First-principles data

crystal  symmetry  functional  calculated E_g^dir [eV]  calculated energy gap including spin-orbit interaction [eV]
monoclinic BaGe3K4O9  C2  HSE06 hybrid DFT  5.15  5.13